[HSE06@PBE] cubic zinc selenide, at 1 GPa: calculated band gap = 2.44 eV [lab value: ZnSe (F-43m) at ambient pressure: band gap 2.58 eV (298 K)]
[HSE06] orthorhombic tritin tetroxide (Aea2, No. 41): calculated band gap = 2.32 eV [lab value: Sn3O4 (phase not stated): optical gap 2.62 eV (hydrothermally grown microspheres)]
[HSE06] tetragonal As2 B1 In1 (I4̄2d, No. 122): calculated band gap = 1.32 eV
[r²SCAN+rVV10] BiSBr (Pmmn): calculated band gap = 1.57 eV [lab value: BiSBr (SbSI type, Pnma): band gap 1.88 eV]
[r²SCAN+rVV10] LiAcSb2Te (P4/nmm): calculated band gap = 0.00 eV
[rev-vdW-DF2] tetragonal Ti1 W1 Zn6 (P4/mmm, No. 123), +3% biaxial strain in the (001) plane: calculated band gap = 0.00 eV
[PBE] tetragonal ordered Cs₂.₅K₀.₅Au₂ (I4/m, No. 87): calculated band gap = 0.00 eV
[HSE06] tetragonal ordered Cs₀.₅Li₀.₅Cl (I4̄m2, No. 119): calculated band gap = 6.94 eV
[HSE06] AgCu5I6 (P3m1): calculated band gap = 2.59 eV
[r²SCAN+rVV10] tetragonal Ba1 Cd3 Sb4 Sr2 (I4̄2d, No. 122): calculated band gap = 0.65 eV
[r²SCAN+rVV10] trigonal Br2 Lu1 (P3̄m1, No. 164): calculated band gap = 0.00 eV
[r²SCAN+rVV10] trigonal chromium(II) iodide (P3̄1c, No. 163): calculated band gap = 0.00 eV
[DD-r²SCANH with spin-orbit coupling] hexagonal Na1 Nb1 Se2 (P6₃/mmc, No. 194): calculated band gap = 1.06 eV
[PBEsol] tantalum disilicide, (0001)-oriented slab, about 9 Å thick, with As for the outermost Si: calculated band gap = 0.00 eV
[HSE06@PBE] zincblende cadmium sulphide (F4̄3m, No. 216), +4.5% biaxial strain in the (001) plane, other dimensions held: calculated band gap = 1.72 eV [lab value: unstrained CdS (sphalerite, F-43m): band gap 2.42 eV (298 K)]
[r²SCAN] monoclinic Al2 Ga3 In1 N6 (Cm, No. 8), -1% uniaxial strain along [010]: calculated band gap = 2.22 eV
[HSE06] cubic P1 Rh1 S1 (P2₁3, No. 198): calculated band gap = 2.23 eV
[r²SCAN] monoclinic Ag1 Cu7 O4 (P2/m, No. 10): calculated band gap = 0.71 eV
[HSE06+D3] rhombohedral gallium fluoride (R3̄c, No. 167): calculated band gap = 7.74 eV [lab value: band gap 9.8 eV]
[r²SCAN] tetragonal Mo1 Tc1 Zn1 (P4/nmm, No. 129), no spin: calculated band gap = 0.00 eV
[HSE06] tetragonal Al1 Be2 Li1 Te4 (I4̄, No. 82): calculated band gap = 2.70 eV
[r²SCAN+rVV10] Be11C4N2 (P-4m2): calculated band gap = 1.90 eV
[HSEsol] CaAl2Si2-type BaMg₂As₂ (P3̄m1, No. 164): calculated band gap = 1.66 eV
[r²SCAN] cubic B2 Gd1 Rh6 Sn1 (Fm3̄m, No. 225): calculated band gap = 0.00 eV
[r²SCAN+rVV10] rhombohedral ordered Cs₀.₅K₀.₅H (R3̄m, No. 166): calculated band gap = 2.79 eV
[PBE] orthorhombic As2 La1 Na1 (Cmcm, No. 63): calculated band gap = 0.00 eV
[r²SCAN] trigonal Li5 Mn3 N6 (P31m, No. 157): calculated band gap = 0.00 eV
[GW (G0W0@PBEsol)] rhombohedral ordered Cs₀.₅K₀.₅Cl (R3̄m, No. 166): calculated band gap = 7.64 eV
[r²SCAN+rVV10] orthorhombic Cs1 La1 S4 Si1 (Pnma, No. 62): calculated band gap = 3.23 eV
[HSE06] orthorhombic Cs2 Ni1 P2 (Cmcm, No. 63): calculated band gap = 1.59 eV
[r²SCAN+rVV10] SrAg2As2 (I4/mmm): calculated band gap = 0.00 eV
[HSE06@PBE] cubic Ag1 Ba1 F3 (Pm3̄m, No. 221): calculated band gap = 1.95 eV